Calculated properties

Calculations on MnCo [Pmma] (at 4 GPa) with r²SCAN yield a maximum first-shell Mn–neighbour separation r_max of 2.451 Å and a relative volume variation of -1.253 %.

Calculations on Ba2MnSe4 [Fmmm] (uniaxial strain ε = -3% along [100]) with r²SCAN (remark: not the ground state) yield a maximum first-shell Mn–neighbour separation r_max of 2.599 Å and a mean transverse strain ε_trans of 0.782 %.

With GGA-PBEsol, we obtain for Mn5In [Cmmm] (uniaxial strain ε = -1% along [010]) a maximum first-shell Mn–neighbour separation r_max of 2.716 Å and a mean transverse strain ε_trans of 0.330 %.